DFT results

double perovskite Sr$_2$ZnUO$_6$ (10-1) surface
functional: r2SCAN
surface energy: 0.88 J/m2

BeZn4SSe4 (R3m)
functional: r2SCAN
formation energy: -0.87 eV/atom

YRhIrGe2 (P4/nmm), 193Ir Mössbauer spectrum
functional: r2SCAN
isomer shift against Ir metal (Ir): -0.52 mm/s

Be$_{15}$CdSi$_{16}$As$_{32}$ (#82)
functional: r²SCANh
volume: 19.1 Å³/atom

orthorhombic Ru$_2$Ge$_3$ (100) surface, half a plane of Ge termination above Ge and Ru, from the bulk band edges
functional: r2SCAN
surface electron affinity: 4.06 eV

SrCu$_5$As$_2$ (#71)
functional: r2SCAN
plasma frequency: 4.39 eV
rms Fermi velocity: 6.26 ×10⁵ m/s
resistivity times mean free path: 16.4 ×10⁻¹⁶ Ω m²
lowest plasma frequency: 3.83 eV
highest plasma frequency: 4.76 eV
resistivity times mean free path along best axis: 14.1 ×10⁻¹⁶ Ω m²

AgZnSb (#12)
functional: r2SCAN
colour CIELAB (L*): 76
colour CIELAB (a*): 2
colour CIELAB (b*): -5
colour CIELAB (C*): 5

C$_{16}$H$_{14}$CaN$_2$O$_4$ (010) surface (#15), 2 H termination above 2 H and C$_2$N$_2$, from the bulk band edges
functional: HSE06
surface ionization energy: 6.21 eV